Calculated properties

At the linear response in r²SCAN level, Cu$_8$Al in I4/mmm shows an electron-phonon coupling constant λ of 0.19. According to r2SCAN, Sc$_2$HfIn in P2$_1$/m has a size of the spin moment per hafnium atom with spin-orbit interaction included of 0.35 μB and a total m$_s$ (with SOC) of 1.07 μB per formula unit. According to r²SCAN+rVV10, C5H5NO4S in P212121 has an effective mass of electrons of 14.00 m0. At the r2SCAN level, PdAl$_8$Si$_7$O$_{28}$ in P1 shows an atomic volume of 10.7 Å³ per atom.